Calculated properties

Task: estimate the r2SCAN result for Sc5Ni2Pt in I4/mcm, tetragonal.
Answer: EFG tensor eigenvalue V_zz for Ni 4.85 ×10²¹ V/m², EFG asymmetry parameter η at the Ni site 0.55, modulus of the nickel nuclear quadrupole coupling e²Qq/h 19.0 MHz and highest zero-field quadrupole resonance frequency of the Ni nuclei 9.98 MHz

Task: estimate the r2SCAN result for ThPtAl in P-62m.
Answer: EFG tensor eigenvalue V_zz for Th -25.1 ×10²¹ V/m², modulus of the thorium nuclear quadrupole coupling e²Qq/h 1890 MHz, highest zero-field quadrupole resonance frequency of the Th nuclei 559 MHz, EFG tensor eigenvalue V_zz for Al -1.04 ×10²¹ V/m² and EFG asymmetry parameter η at the Al site 0.39

Task: estimate the r2SCAN result for Nb4C2AsP in P-6m2, hexagonal.
Answer: EFG tensor eigenvalue V_zz for C 0.32 ×10²¹ V/m², EFG asymmetry parameter η at the C site 0.00, EFG tensor eigenvalue V_zz for As -4.84 ×10²¹ V/m², EFG asymmetry parameter η at the As site 0.00, modulus of the arsenic nuclear quadrupole coupling e²Qq/h 36.4 MHz and highest zero-field quadrupole resonance frequency of the As nuclei 18.2 MHz

Q: What does r2SCAN give for NbPdZn2 in P4/mmm, tetragonal?
A: The EFG tensor eigenvalue V_zz for Nb is 7.24 ×10²¹ V/m², the EFG asymmetry parameter η at the Nb site is 0.00, the modulus of the niobium nuclear quadrupole coupling e²Qq/h is 56.0 MHz, the highest zero-field quadrupole resonance frequency of the Nb nuclei is 9.34 MHz, the EFG tensor eigenvalue V_zz for Pd is 1.93 ×10²¹ V/m² and the EFG asymmetry parameter η at the Pd site is 0.00.

Q: What does r2SCAN give for KSrB5O9 in P2_1/c, monoclinic?
A: The EFG tensor eigenvalue V_zz for K is 2.36 ×10²¹ V/m², the EFG asymmetry parameter η at the K site is 0.87, the modulus of the potassium nuclear quadrupole coupling e²Qq/h is 3.45 MHz, the highest zero-field quadrupole resonance frequency of the K nuclei is 1.93 MHz, the EFG tensor eigenvalue V_zz for Sr is -6.06 ×10²¹ V/m² and the EFG asymmetry parameter η at the Sr site is 0.71.

Task: estimate the r2SCAN result for Sc2Rh5InSi2 in P4/mbm, tetragonal.
Answer: EFG tensor eigenvalue V_zz for Sc -1.76 ×10²¹ V/m², EFG asymmetry parameter η at the Sc site 0.73, modulus of the scandium nuclear quadrupole coupling e²Qq/h 9.38 MHz, highest zero-field quadrupole resonance frequency of the Sc nuclei 1.90 MHz, EFG tensor eigenvalue V_zz for In 2.19 ×10²¹ V/m² and EFG asymmetry parameter η at the In site 0.00

Q: What does r2SCAN give for YB2C2 in P4/mbm?
A: The EFG tensor eigenvalue V_zz for C is 1.88 ×10²¹ V/m² and the EFG asymmetry parameter η at the C site is 0.19.

Task: estimate the r2SCAN+rVV10 result for Cs5At2Cl3 in C2/m, monoclinic.
Answer: EFG tensor eigenvalue V_zz for At 1.08 ×10²¹ V/m² and EFG asymmetry parameter η at the At site 0.92

Q: What does r2SCAN+rVV10 give for C11H11NO2 in P2_1, monoclinic?
A: The EFG tensor eigenvalue V_zz for N is -4.68 ×10²¹ V/m², the EFG asymmetry parameter η at the N site is 0.20, the modulus of the nitrogen nuclear quadrupole coupling e²Qq/h is 2.31 MHz and the highest zero-field quadrupole resonance frequency of the N nuclei is 1.85 MHz.

Task: estimate the r2SCAN result for LaYUO6 in P-31c, trigonal.
Answer: EFG tensor eigenvalue V_zz for La 5.39 ×10²¹ V/m², EFG asymmetry parameter η at the La site 0.00, modulus of the lanthanum nuclear quadrupole coupling e²Qq/h 26.9 MHz, highest zero-field quadrupole resonance frequency of the La nuclei 5.76 MHz, EFG tensor eigenvalue V_zz for Y 8.60 ×10²¹ V/m² and EFG asymmetry parameter η at the Y site 0.00

Task: estimate the r2SCAN result for Cr2Al in P-3m1, trigonal.
Answer: EFG tensor eigenvalue V_zz for Cr -0.39 ×10²¹ V/m², EFG asymmetry parameter η at the Cr site 0.00, modulus of the chromium nuclear quadrupole coupling e²Qq/h 1.42 MHz, highest zero-field quadrupole resonance frequency of the Cr nuclei 0.710 MHz, EFG tensor eigenvalue V_zz for Al 1.37 ×10²¹ V/m² and EFG asymmetry parameter η at the Al site 0.00

Q: What does r2SCAN+rVV10 give for C8H6BrN3S in P2_1/c, monoclinic?
A: The EFG tensor eigenvalue V_zz for S is 16.6 ×10²¹ V/m², the EFG asymmetry parameter η at the S site is 0.89, the modulus of the sulfur nuclear quadrupole coupling e²Qq/h is 27.9 MHz, the highest zero-field quadrupole resonance frequency of the S nuclei is 15.7 MHz, the EFG tensor eigenvalue V_zz for Br is 73.6 ×10²¹ V/m² and the EFG asymmetry parameter η at the Br site is 0.11.

Task: estimate the r2SCAN+U result for Bi2FeF11 in Ibam, orthorhombic.
Answer: EFG tensor eigenvalue V_zz for Bi 11.0 ×10²¹ V/m², EFG asymmetry parameter η at the Bi site 0.20, modulus of the bismuth nuclear quadrupole coupling e²Qq/h 112 MHz, highest zero-field quadrupole resonance frequency of the Bi nuclei 18.6 MHz, EFG tensor eigenvalue V_zz for Fe 10.7 ×10²¹ V/m² and EFG asymmetry parameter η at the Fe site 0.33

Q: What does r2SCAN give for LaPtCuSn2 in I-4m2, tetragonal?
A: The EFG tensor eigenvalue V_zz for La is -1.38 ×10²¹ V/m², the EFG asymmetry parameter η at the La site is 0.00, the modulus of the lanthanum nuclear quadrupole coupling e²Qq/h is 6.86 MHz, the highest zero-field quadrupole resonance frequency of the La nuclei is 1.47 MHz, the EFG tensor eigenvalue V_zz for Cu is -0.78 ×10²¹ V/m² and the EFG asymmetry parameter η at the Cu site is 0.00.

Q: What does r2SCAN give for La6IO12 in R-3, rhombohedral?
A: The EFG tensor eigenvalue V_zz for La is -18.5 ×10²¹ V/m², the EFG asymmetry parameter η at the La site is 0.54, the modulus of the lanthanum nuclear quadrupole coupling e²Qq/h is 92.4 MHz, the highest zero-field quadrupole resonance frequency of the La nuclei is 19.2 MHz, the EFG tensor eigenvalue V_zz for I is -1.21 ×10²¹ V/m² and the EFG asymmetry parameter η at the I site is 0.00.

Q: What does r2SCAN give for BaZnSn in P6_3/mmc, hexagonal?
A: The EFG tensor eigenvalue V_zz for Zn is 9.45 ×10²¹ V/m², the EFG asymmetry parameter η at the Zn site is 0.00, the modulus of the zinc nuclear quadrupole coupling e²Qq/h is 27.9 MHz, the highest zero-field quadrupole resonance frequency of the Zn nuclei is 8.37 MHz, the EFG tensor eigenvalue V_zz for Sn is -6.04 ×10²¹ V/m² and the EFG asymmetry parameter η at the Sn site is 0.00.